Simulation summary

monoclinic MgSn$_{2}$ in #12 by BLYP (remark: doubtful: it includes the strain energy of another functional's geometry) -> formation enthalpy 0.12 eV atom⁻¹
GaAl2PAs2 in Immm by PBEsol -> formation enthalpy -0.20 eV atom⁻¹
rhombohedral ordered MgS$_{0.25}$Se$_{0.5}$Te$_{0.25}$ in #160 by optB88-vdW (remark: doubtful: it includes the strain energy of another functional's geometry) -> formation enthalpy -1.30 eV atom⁻¹
Cs3RbNa2BiAs in P3m1 by r²SCAN -> formation enthalpy -0.47 eV atom⁻¹
Mg3La3AlGa2Si3 in C2 by PET-OMat-S (machine-learned potential) -> formation enthalpy -0.39 eV atom⁻¹
triclinic BaTi$_{12}$Se$_{16}$ in #2 by r²SCAN -> formation enthalpy -1.44 eV atom⁻¹
rhombohedral LuLaN$_{2}$ in #166 by MS0 (remark: doubtful: it includes the strain energy of another functional's geometry) -> formation enthalpy -1.57 eV atom⁻¹
orthorhombic ThZr$_{5}$Ni$_{2}$ in #38 by r²SCAN -> formation enthalpy -0.19 eV atom⁻¹
triclinic MgTiSnO$_{2}$(AsO$_{4}$)$_{2}$ in #2 by r2SCAN+rVV10 -> formation enthalpy -2.11 eV atom⁻¹
rhombohedral In$_{3}$Ga$_{2}$As$_{4}$Bi in #160 by PET-OMAD-S (machine-learned potential) -> formation enthalpy -0.13 eV atom⁻¹
Sc8Zr2ZnHg in I4/mmm by BEEF-vdW -> formation enthalpy -0.07 eV atom⁻¹
trigonal Cu$_{3}$CdZn$_{2}$Te$_{6}$ in #156 by r2SCAN+D4 -> formation enthalpy -0.24 eV atom⁻¹
hexagonal Sc$_{3}$NiAl$_{3}$Ge$_{2}$ in #189 by r²SCAN -> formation enthalpy -0.79 eV atom⁻¹
monoclinic CdP$_{6}$ON$_{10}$ in #12 by r2SCAN+rVV10 -> formation enthalpy -0.69 eV atom⁻¹
tetragonal Sc$_{2}$O$_{2}$Se in #139 by r²SCAN -> formation enthalpy -3.16 eV atom⁻¹
rhombohedral In$_{7}$P$_{3}$As$_{3}$Sb in #160 by PET-MAD-S 1.6 (machine-learned potential) -> formation enthalpy -0.34 eV atom⁻¹
orthorhombic RbY$_{2}$AgTe$_{4}$ in #63 by r2SCAN+rVV10 -> formation enthalpy -1.36 eV atom⁻¹
rhombohedral CaCu$_{2}$Ga in #166 by TM -> formation enthalpy -0.21 eV atom⁻¹
tetragonal Mn$_{2}$Au$_{6}$Ga in #136 by r²SCAN -> formation enthalpy -0.22 eV atom⁻¹
Y2LuGaN in P4/mmm by HSE06 (remark: doubtful: it includes the strain energy of another functional's geometry) -> formation enthalpy -1.08 eV atom⁻¹
cubic Li$_{2}$CdPb in #225 by r²SCAN -> formation enthalpy -0.30 eV atom⁻¹
orthorhombic AgPt$_{3}$ in #47 by HSE06 (remark: doubtful: it includes the strain energy of another functional's geometry) -> formation enthalpy 0.01 eV atom⁻¹
rhombohedral ZrTeHBr in #160 by HSE06+D3(BJ) -> formation enthalpy -1.23 eV atom⁻¹
K4LaNp3S8 in R-3m by r2SCAN+rVV10 -> formation enthalpy -2.01 eV atom⁻¹
orthorhombic ScNiGe in #62 by r²SCAN -> formation enthalpy -0.85 eV atom⁻¹
monoclinic Li$_{2}$Pb$_{3}$Cl$_{8}$ in #12 by r2SCAN+rVV10 -> formation enthalpy -1.58 eV atom⁻¹
rhombohedral ordered GeTe$_{0.75}$Se$_{0.25}$ in #160 by r²SCAN (remark: doubtful: it includes the strain energy of another functional's geometry) -> formation enthalpy -0.05 eV atom⁻¹
monoclinic K$_{2}$Ca$_{2}$PoO$_{6}$ in #12 by r²SCAN -> formation enthalpy -2.03 eV atom⁻¹
monoclinic CoRh$_{2}$Pt$_{6}$ in #12 by r²SCAN -> formation enthalpy -0.05 eV atom⁻¹
B-type lutetia by r²SCAN -> formation enthalpy -3.82 eV atom⁻¹; vs experiment: Lu2O3 (C-type, Ia-3): formation enthalpy -1878 kJ/mol
tetragonal Na$_{2}$CdSiSe$_{4}$ in #82 by PET-OMat-S+D3(BJ) (machine-learned potential) (remark: doubtful: it relaxed to a cell whose proportions differ from the given one's by over 8%) -> formation enthalpy -0.76 eV atom⁻¹
tetragonal Ba$_{5}$Sb$_{2}$OS in #123 by PBEsol -> formation enthalpy -1.64 eV atom⁻¹